Simulation summary

Calculations on tetragonal PtRhCo₈ (space group P4/m, tetragonal) with DFT-PBEsol (remark: another spin order may be lower) yield a magnetic moment of 14.40 μB/formula unit.
Calculations on orthorhombic CeB₂O₄F (space group Pbca, orthorhombic) with r2SCAN+U yield a magnetic moment of 1.00 μB/formula unit.
Calculations on orthorhombic FeSn₂TaO₈ (space group Immm, orthorhombic) with r2SCAN+rVV10 (remark: not the ground state) yield a magnetic moment of 5.00 μB/formula unit.
Calculations on cubic AgCu₃TiS₄ (space group P4̄3m, cubic) with DFT-HSE06 yield a magnetic moment of 0.00 μB/formula unit.
Calculations on KLi3Au2 (space group P4/nmm) with DFT-r2SCAN yield a magnetic moment of 0.00 μB/formula unit.
With DFT-r2SCAN, we obtain for cubic Tm₃InB (space group Pm3̄m, cubic) (remark: 4f moments left out) a magnetic moment of 0.00 μB/formula unit.
With r2SCAN+U+rVV10, we obtain for K3Ag2NiBr9 (space group P21/m) a magnetic moment of 0.00 μB/formula unit.
Calculations on hexagonal Mg₃PtAl₃Ge₂ (space group P6̄2m, hexagonal) with DFT-r2SCAN yield a magnetic moment of 0.00 μB/formula unit.
With DFT-r2SCAN, we obtain for Ag2HgGeTe2S2 (space group C2) a magnetic moment of 0.00 μB/formula unit.
Calculations on orthorhombic VMnB₂ (space group Amm2, orthorhombic) with DFT-r2SCAN yield a magnetic moment of 2.10 μB/formula unit.
With DFT-PBEsol, we obtain for orthorhombic NdRe₄Si₂ (space group Cmmm, orthorhombic) (remark: 4f moments left out) a magnetic moment of 0.00 μB/formula unit.
With r2SCANh, we obtain for triclinic Mg₈Hg₃SnS₁₂ (space group P1, triclinic) a magnetic moment of 0.00 μB/formula unit.